We ran r²SCAN on Pd8Ge2Sb (C2/m) and found that its theoretical band gap Eg is 0.00 eV.
When PbBi2NiO6 (R3) is calculated with r2SCAN+U, the occupation n_6p per Bi atom is 1.3, the mean energy of the filled bismuth 6p states measured from the valence band edge is -3.46 eV, the occupation n_3d per Ni atom is 8.2, the mean energy of the filled nickel 3d states measured from the valence band edge is -2.72 eV, the occupation n_2p per O atom is 5.0 and the mean energy of the filled oxygen 2p states measured from the valence band edge is -2.54 eV.
We ran r²SCAN on Zr3ON (R-3) and found that its mean on-site force constant Φii of Zr is 214 N/m, its mean on-site force constant Φii of O is 143 N/m and its mean on-site force constant Φii of N is 194 N/m.
We ran r²SCAN on Ca2RhIrN2 (Pmmm) and found that its unscreened free-electron (Drude) plasma energy is 5.61 eV, its lowest bare plasma energy over all polarisations is 2.95 eV, its lowest plasmon energy ħω_pl is 12.76 eV, its localized surface plasmon resonance quality factor −ε1/ε2 at 633 nm is 0.80 and its solar absorptance of an opaque sample is 38 %.
We ran GGA-PBEsol on CaAgF4 (I4/mcm) and found that its electronic density of states near the Fermi level (within about 0.4 eV) is 0.437 states/eV per atom, its polycrystalline shear modulus in the Voigt-Reuss-Hill approximation is 29.29 GPa, its Hill-averaged Young's modulus is 78.02 GPa, its single-crystal elastic constant C11 is 110.7 GPa, its single-crystal elastic constant C12 is 54.67 GPa and its single-crystal elastic constant C13 is 57.37 GPa.
When Y6Se5S (C2/m) is calculated with r²SCAN, the real part ε1 of the complex permittivity for 633 nm light is -6.6 and the imaginary part of the dielectric function at 633 nm is 5.3.
We ran vdW-DF2 on Gd(NO3)(OH)2 (P21) and found that its Gd spin moment is 6.85 Bohr magnetons.
When SnPS3 (R-3) (-2% uniaxial strain along [11-20]) is calculated with r2SCAN+rVV10, the lowest zone-center optical phonon frequency (negative if imaginary) is 46.62 1/cm.
When Mg on Sc's site next to a vacancy of Sc in cubic Sc2O3 (Ia-3) is calculated with HSE (remark: the host may rearrange around v_Sc(+1)), the pair binding energy (Mg_{Sc}′ + Va_{Sc}• ⇌ (Mg_{Sc}-Va_{Sc})×, isolated defects minus complex) is 0.82 eV.
When Cs3GeSe3 (C2/c) is calculated with r2SCAN+rVV10, the effective mass of electrons is 0.87 m₀.
We ran r²SCAN on the (001) facet of Ta5Mn4Ru (P4/mmm) (no spin) and found that its work function is 3.53 eV.
We ran r2SCAN+U+rVV10 on CsSrFe2Br8 (P-1) and found that its ΔE to next VB (same spin) is 0.72 eV.